With r2SCAN, we obtain for Mn₂GeO₄ (I4̄2d) a largest altermagnetic splitting of 0.14 eV, a mean altermagnetic splitting of 0.023 eV and a lead of the best altermagnetic order over the best other of 18.1 meV per magnetic atom.
With r²SCAN+U, we obtain for Ni2CrO5 (I41/amd) a largest altermagnetic splitting of 0.30 eV, a mean altermagnetic splitting of 0.068 eV and a lead of the best altermagnetic order over the best other of 13.9 meV per magnetic atom.
Calculations on NiFeHTeO₆ (P2₁) with r²SCAN+U yield a largest altermagnetic splitting of 0.21 eV, a mean altermagnetic splitting of 0.037 eV and a lead of the best altermagnetic order over the best other of 5.2 meV per magnetic atom.
With r²SCAN+U, we obtain for DyV2O4 (I41md) a largest altermagnetic splitting of 0.26 eV, a mean altermagnetic splitting of 0.057 eV and a lead of the best altermagnetic order over the best other of 6.2 meV per magnetic atom.